Computed values

Formula	Space group	Case	Method	Remark	Result
monoclinic Y4RuIr	P21/c	-	r²SCAN	-	nearest-neighbour Y–Ru distance 2.76 Å; nearest-neighbour Y–Ir distance 2.79 Å
monoclinic C16H16	P21/c	-	r2SCAN+rVV10	-	density-of-states mass of conduction electrons 2.0 m_0; effective density of states in the conduction band at 300 K 6.8e+19 cm⁻³; energy distance from the lowest conduction band to the next 0.24 eV; effective hole mass 2.1 m_0; hole DOS mass mdh 3.0 m_0; VB effective density of states at 300 K 1.3e+20 cm⁻³
monoclinic USeO5	P21/m	two-dimensional structure, 1 monolayer	rVV10	-	cleavage energy 0.51 J/m^2
TmBiO3	R3c	(01-12) surface	r²SCAN	-	E_surf 0.79 J/m^2
orthorhombic Ba2MgBi2	Ibam	-	HSE06	-	lattice constant a 7.557 Å; length of lattice vector b 14.59 Å; c 7.191 Å; crystal density 6.004 g/cm3; average nearest-neighbor distance 3.198 Å; shortest interatomic distance 2.945 Å
RbWOBr4	C2/m	-	r2SCAN+U+rVV10	-	electron occupation of the 4p subshell per rubidium atom 6.0; Rb 4p-band center vs. VBM (occupied states) -9.67 eV; electron occupation of the 5d subshell per tungsten atom 3.6; W 5d-band center vs. VBM (occupied states) -3.73 eV; electron occupation of the 2p subshell per oxygen atom 4.8; O 2p-band center vs. VBM (occupied states) -4.49 eV
alpha-NbO2	I41/a	-	HSE06	-	calculated minimum direct energy gap 1.64 eV
monoclinic Sc4SiSb	P21/m	-	r²SCAN	-	product of resistivity and electron mean free path along the least favourable axis 89.6 ×10⁻¹⁶ Ω m²
tetragonal Rb2YbMgSb2	P-4m2	-	r2SCAN+rVV10	-	nearest-neighbour Mg–Sb distance 3.03 Å; nearest-neighbour Yb–Sb distance 3.03 Å; nearest-neighbour Rb–Sb distance 3.79 Å
β-ZnP2	P21/c	-	r²SCAN	-	average LO phonon energy 31 meV
tetragonal FeRh4ZnAl2	P4/mmm	-	r2SCAN + spin-orbit coupling	-	dimensionless magnetic hardness (κ) 0.77; upper bound on (BH)_max 49 kJ/m³; spin magnetization 0.49 T
orthorhombic Sr6Ag5Au	Cmmm	-	r²SCAN	-	imaginary part of the interband dielectric function at 0.5 eV 6.4; imaginary part of the interband dielectric function at 0.75 eV 2.4; imaginary part of the interband dielectric function at 1 eV 2.5; imaginary part of the interband dielectric function at 1.25 eV 2.7; imaginary part of the interband dielectric function at 1.5 eV 3.7; imaginary part of the interband dielectric function at 2 eV 7.4
Ta2Se	P4/nmm	B substituting for Se, 1 in 8	r2SCAN+rVV10	-	DOS near EF (about ±0.4 eV) 0.416 states/eV per atom
rhombohedral LiTb2FeO6	R-3	-	r2SCAN+U	-	effective mass of holes in the a–b plane 2.8 m_0; hole mass parallel to the c-axis 0.69 m_0
orthorhombic Ca3SiF2	Cmcm	-	PBEsol	-	cell volume per atom 20.9 Å³ per atom
Mg10Zn3Ga3	P-62m	-	r²SCAN	-	nearest-neighbour Mg–Ga distance 2.76 Å; nearest-neighbour Mg–Zn distance 2.79 Å
monoclinic Sc6GaAs2S3	C2/m	-	r²SCAN	-	3d-projected local density of states at the Fermi level per eV per scandium atom 0.43; 4s-projected local density of states at the Fermi level per eV per gallium atom 0.003; 4p-projected local density of states at the Fermi level per eV per gallium atom 0.34; 4s-projected local density of states at the Fermi level per eV per arsenic atom 0.002; 4p-projected local density of states at the Fermi level per eV per arsenic atom 0.069; 3p-projected local density of states at the Fermi level per eV per sulfur atom 0.047
TiPdAl	P63/mmc	-	r²SCAN	metallic, and in good metals electrons carry most of the heat	Debye temperature θD 363 K; κL,min 0.99 W/(m K)
monoclinic La3CuGa	P21/m	-	r²SCAN	-	density of electronic states at εF 0.80 per eV per atom
monoclinic Pb2MnAlO2(BO3)2	P21/c	-	r2SCAN+U	-	T_Curie 26 K; mean-field critical temperature 36 K; Curie-Weiss temperature θCW 36 K; magnon bandwidth W 8.2 meV; stiffness constant D in the magnon dispersion E = Dq² 26 meV Å²; exchange stiffness 0.24 pJ/m
tetragonal MgGa2SiAs4	I-42m	Mg-site Li, growth conditions giving the lowest defect formation energy	r2SCAN with HSE06 band edges	further charges may be stable	formation energy ΔEf with the Fermi level at the center of the bandgap 0.36 eV
hexagonal PdZn15	P-6m2	-	r²SCAN	-	4d-projected local density of states at the Fermi level per eV per palladium atom 0.076; 3d-projected local density of states at the Fermi level per eV per zinc atom 0.004
tetragonal Ag2ZnPbTe4	I-42m	-	HSE06	-	cell volume per atom 33.2 Å³ per atom
monoclinic Sr2Hf3O8	C2/m	O self-interstitial	HSE06	-	double acceptor level (1−/2−) above Ev 3.53 eV; double acceptor level (1−/2−) below Ec 2.42 eV